With SOGGA, we obtain for a (100)-cut slab of Al3Ta2 (~9 Å thick) a work function of 4.2 eV.
With PBEsol, we obtain for ordered Ga0.5Al0.5P [P-4m2, #115] a lowest zone-center optical phonon frequency (negative if imaginary) of 116.6 1/cm, a Tr(κL)/3 at room temperature of 47.10 W m-1 K-1, a basal-plane (⊥ c) lattice thermal conductivity at room temperature of 49.80 W m-1 K-1, a κL,c(300 K) of 41.70 W m-1 K-1 and a mean phonon thermal conductivity κph at room temperature, excluding phonon-isotope scattering of 48.22 W m-1 K-1.